{"compound": "RbLiGeF6", "space_group": "P312", "method": "r2SCANh", "calculated direct band gap [eV]": 8.357}
{"compound": "Cr2O3", "space_group": "Pbcn", "method": "r2SCAN+U", "hole effective mass along a [m_0]": 8.5, "effective mass of holes in the b direction [m_0]": 9.1, "hole mass parallel to the c-axis [m_0]": 16}
{"compound": "Al5 C3 N1", "space_group": "P6_3mc", "method": "r2SCAN", "powder SHG coefficient [pm/V]": 4.44, "largest nonlinear optical coefficient d with fundamental and second harmonic polarised in the same direction [pm/V]": 5.03, "nonlinear optical Miller delta δ_M [pm/V]": 0.027}
{"compound": "As2 Ge4 Te7", "space_group": "R-3m", "method": "r2SCAN with spin–orbit coupling", "remark": "The undoped crystal's own electrons and holes change the coefficient by 10 μV/K or more up to 10¹⁸ per cm³ at 300 K, up to 10¹⁹ at 600 K and up to 10²⁰ at 900 K, and the second set's often at heavier doping and lower temperature too. Those values hang on the gap, and on giving electrons and holes the same relaxation time. r2SCAN can close a real gap", "conductivity-to-relaxation-time ratio (undoped, a direction, 300 K) [×10¹⁸ per Ω m s]": 1.1}
{"compound": "Li2B12H12", "space_group": "P21/c", "method": "r2SCAN", "conduction-band effective mass at 2° from the normal to the (001) plane [m_0]": 0.47, "effective mass of electrons along the crystallographic b axis [m_0]": 0.56, "effective electron mass at 2° to the a direction [m_0]": 0.59}
{"compound": "Cu3 O10 Re2", "space_group": "R-3m", "method": "r2SCAN+U", "remark": "the magnetic order is undecided", "net spin moment [μB/atom]": 0.07}
{"compound": "Sc2 Se1", "space_group": "Pnma", "method": "r2SCAN", "ρ_calc [g/cm3]": 4.55}
{"compound": "Pb1 Pt5 Si1", "space_group": "P4/mmm", "method": "r2SCAN with spin–orbit coupling", "remark": "The undoped crystal's own electrons and holes change the coefficient by 10 μV/K or more up to 10²¹ per cm³ at 300 K, up to 10²¹ at 600 K and up to 10²¹ at 900 K, and the second set's often at heavier doping and lower temperature too. Those values, of which some even have their sign reversed, hang on the overlap, and on giving electrons and holes the same relaxation time. HSE06 gives these bands no gap", "undoped thermopower S at 300 K with relaxation time inversely proportional to the DOS [μV/K]": -2, "undoped thermopower S at 600 K with relaxation time inversely proportional to the DOS [μV/K]": -1, "undoped thermopower S at 900 K with relaxation time inversely proportional to the DOS [μV/K]": -7}
{"compound": "amorphous Fe56Co16Si16B12", "method": "r2SCAN", "remark": "a learned potential made the glass", "volumetric mass density [g/cm3]": 7.084, "mean number of nearest neighbours": 12.1, "average distance between bonded atoms [Å]": 2.489, "formation energy E_f [eV/atom]": -0.0675}
{"compound": "N6 Nb1 Si2 Ta1", "space_group": "C2/c", "method": "PET-MAD, harmonic, on a structure that the potential relaxed and DFT didn't", "lowest Γ-point optical phonon frequency from a machine-learned potential (negative if imaginary) [cm⁻¹]": 94, "highest Γ-point phonon frequency without LO-TO splitting (machine-learning potential) [cm⁻¹]": 1051, "MLIP-predicted frequency of the softest cell-doubling mode (negative for an unstable mode) [cm⁻¹]": 67, "most negative phonon frequency (MLIP, 0 if no imaginary modes) [cm⁻¹]": 0, "MLIP maximum phonon frequency [cm⁻¹]": 1092, "average phonon frequency from a machine-learning interatomic potential [cm⁻¹]": 497}
{"compound": "Mg10FeO11", "space_group": "P-1", "method": "HSE06", "maximum absolute local magnetic moment on Fe (atomic-sphere integration) [μB]": 3.45}
{"compound": "Ag2 Ca1 O4", "space_group": "I4_1/a", "system": "calcium-on-silver antisite (Ca_Ag), in equilibrium with the phases into which the crystal would decompose", "method": "r2SCAN with HSE06 band edges", "remark": "further charges may be stable", "ΔE_f(q = -1) with the Fermi energy at the VBM [eV]": 3.90}
{"compound": "Ti5Pd3", "space_group": "P4/mmm", "method": "r2SCAN", "ρ_calc [g/cm3]": 7.323, "mean nearest-neighbor separation [Å]": 2.757, "a-axis lattice constant [Å]": 2.923, "lattice constant c [Å]": 14.83, "average first-shell bond length around the Pd site [Å]": 2.909}
{"compound": "At1 Cl4 Tl5", "space_group": "C2/m", "method": "r2SCAN+rVV10", "E_hull [meV atom⁻¹]": 38, "ρ_calc [g/cm3]": 6.80, "E_form (SOC) [eV/atom]": -0.952}
{"compound": "stannite-type Cu2ZnSiTe4", "system": "(101) slab, top layer a half layer of Zn, then Te", "method": "r2SCAN+rVV10", "surface relaxation Δz of the outer Zn atoms (relative to the slab center, outward positive) [Å]": -1.95}
{"compound": "ScWOs", "space_group": "Imma", "system": "(103) surface", "method": "r2SCAN", "γ_surf [J/m²]": 2.70}